r²SCAN+rVV10 predicts that the 193Ir Mössbauer effect in IrNb3S8 (space group C2/c, No. 15) has an isomer shift against Ir metal (Ir) of -0.71 mm/s.
r2SCAN gives the 193Ir Mössbauer effect in SrIrZn3 (space group P4/nmm, No. 129) an isomer shift against Ir metal (Ir) of 0.53 mm/s.
r2SCAN predicts that the 193Ir Mössbauer effect in Y8IrIn3 (space group P63mc, No. 186) has an isomer shift against Ir metal (Ir) of 2.37 mm/s.
r2SCAN predicts that the 193Ir Mössbauer effect in Mg4RhIrIn2 (space group P-6m2, No. 187) has an isomer shift against Ir metal (Ir) of 0.28 mm/s.
r2SCAN gives the 193Ir Mössbauer effect in Li4HfIrO6 (space group C2, No. 5) an isomer shift against Ir metal (Ir) of -1.05 mm/s.
r2SCAN predicts that the 193Ir Mössbauer effect in Hg2IrF8 (space group C2/m, No. 12) has an isomer shift against Ir metal (Ir) of -1.62 mm/s.
r²SCAN+rVV10 predicts that the 193Ir Mössbauer effect in La8Ir3Te4S (space group R-3m, No. 166) has an isomer shift against Ir metal (Ir) of 3.62 mm/s.
r2SCAN predicts that the 193Ir Mössbauer spectrum of Ti2NiIr (space group Fmmm) has an isomer shift against Ir metal (Ir) of 2.13 mm/s.